First-principles data

We ran DFT (r2SCAN) on Ba2Os2Cu4P5 (space group I4/mmm) and found that its cell volume V (26 atoms) is 478.1 Å³. When MgSnCl6 (space group R-3) is calculated with r²SCAN+rVV10, the unit cell volume (hexagonal axes, Z = 3) is 554.9 Å³. We ran r²SCAN+rVV10 on TlCaErBr6 (space group P-31c) and found that its cell volume (Z = 2) is 635.8 Å³. We ran rev-vdW-DF2 on SnGe7 (space group Amm2) and found that its unit-cell volume is 406.9 Å³, its number of atoms in the cell is 16 and its volume per atom is 25.43 Å³.